First-principles data

Crystal; Symmetry; Functional; Result
Rb4Fe3Cl12; I4/mmm; r2SCAN+U+rVV10 fit to orders; "spin-wave bandwidth from exchange constants fitted to magnetic orderings 67 meV; θCW (fit to energies of magnetic configurations) -636 K; spin-wave velocity (total-energy mapping) 32.0 km s⁻¹"
MnSO3; R-3; r2SCAN+U fit to orders; "spin-wave bandwidth from exchange constants fitted to magnetic orderings 4 meV; θCW (fit to energies of magnetic configurations) -45 K; spin-wave velocity (total-energy mapping) 1.7 km s⁻¹; mean-field Néel temperature T_N from energy mapping 44 K"